* C11H13NO3S in P-1: r2SCAN+rVV10 electrons per atom (filled shells, N 2p) 3.7, band centre from the valence band top (filled shells, N 2p) -5.97 eV, electrons per atom (filled shells, S 3p) 4.3, band centre from the valence band top (filled shells, S 3p) -1.06 eV
* ZrRh4Zn2Al in P4/mmm: r²SCAN electrons per atom (filled shells, Zr 4d) 3.0, band centre from the Fermi level (filled shells, Zr 4d) -3.08 eV, electrons per atom (filled shells, Rh 4d) 8.5, band centre from the Fermi level (filled shells, Rh 4d) -2.58 eV, electrons per atom (filled shells, Zn 3d) 10, band centre from the Fermi level (filled shells, Zn 3d) -7.06 eV
* C16H14FeN6S4 in P-1: r2SCAN+rVV10 electrons per atom (filled shells, H 1s) 0.6, band centre from the valence band top (filled shells, H 1s) -7.70 eV, electrons per atom (filled shells, S 3p) 4.3, band centre from the valence band top (filled shells, S 3p) -3.70 eV
* CuNaO in I4/mmm: r²SCAN electrons per atom (filled shells, Cu 3d) 9.6, band centre from the valence band top (filled shells, Cu 3d) -1.71 eV, electrons per atom (filled shells, O 2p) 5.2, band centre from the valence band top (filled shells, O 2p) -3.66 eV
* CH2N4 in P1: r2SCAN+rVV10 electrons per atom (filled shells, C 2p) 2.6, band centre from the valence band top (filled shells, C 2p) -4.45 eV, electrons per atom (filled shells, H 1s) 0.6, band centre from the valence band top (filled shells, H 1s) -6.54 eV, electrons per atom (filled shells, N 2p) 3.4, band centre from the valence band top (filled shells, N 2p) -3.40 eV
* B4RuYb in Pbam: r²SCAN electrons per atom (filled shells, B 2p) 2.4, band centre from the Fermi level (filled shells, B 2p) -4.58 eV
* As4BrCsO6 in P6/mmm: r2SCAN+rVV10 electrons per atom (filled shells, Cs 5p) 6.0, band centre from the valence band top (filled shells, Cs 5p) -6.41 eV, electrons per atom (filled shells, As 4s) 1.4, band centre from the valence band top (filled shells, As 4s) -7.40 eV, electrons per atom (filled shells, As 4p) 1.7, band centre from the valence band top (filled shells, As 4p) -4.40 eV
* ordered LaIn1.5Al0.5 in Fmmm: r²SCAN electrons per atom (filled shells, In 5p) 2.1, band centre from the Fermi level (filled shells, In 5p) -2.36 eV, electrons per atom (filled shells, Al 3p) 2.1, band centre from the Fermi level (filled shells, Al 3p) -2.39 eV
* C6H4CdNO5P in P2_1/c: r2SCAN+rVV10 electrons per atom (filled shells, C 2p) 2.6, band centre from the valence band top (filled shells, C 2p) -5.09 eV, electrons per atom (filled shells, P 3p) 1.3, band centre from the valence band top (filled shells, P 3p) -5.10 eV, electrons per atom (filled shells, O 2p) 4.9, band centre from the valence band top (filled shells, O 2p) -3.16 eV
* LaPSc in P4/nmm: r²SCAN electrons per atom (filled shells, La 5d) 2.2, band centre from the Fermi level (filled shells, La 5d) -1.98 eV, electrons per atom (filled shells, La 4f) 0.1, band centre from the Fermi level (filled shells, La 4f) -1.71 eV, electrons per atom (filled shells, Sc 3d) 1.9, band centre from the Fermi level (filled shells, Sc 3d) -1.61 eV
* MnNi4Zn3 in R-3m: r²SCAN electrons per atom (filled shells, Mn 3d) 5.7, band centre from the Fermi level (filled shells, Mn 3d) -2.92 eV, electrons per atom (filled shells, Ni 3d) 9.0, band centre from the Fermi level (filled shells, Ni 3d) -2.08 eV, electrons per atom (filled shells, Zn 3d) 10, band centre from the Fermi level (filled shells, Zn 3d) -7.42 eV
* Na4NiTeO6 in P-1: r2SCAN+U electrons per atom (filled shells, Ni 3d) 8.2, band centre from the valence band top (filled shells, Ni 3d) -2.47 eV, electrons per atom (filled shells, Te 5s) 0.7, band centre from the valence band top (filled shells, Te 5s) -9.19 eV, electrons per atom (filled shells, Te 5p) 1.3, band centre from the valence band top (filled shells, Te 5p) -5.20 eV